Q: What does optB88-vdW give for MgLi2SiTe4 in I-42m?
A: The lowest optical phonon frequency at Γ (imaginary shown as negative) is 49.08 cm-1.

Q: What does r2SCAN+D3(BJ) give for CsRbK₂OI₂ in I4mm?
A: The lowest optical phonon frequency at Γ (imaginary shown as negative) is 33.57 cm-1, the mean high-frequency relative permittivity is 2.882 and the directionally averaged long-wavelength refractive index is 1.698.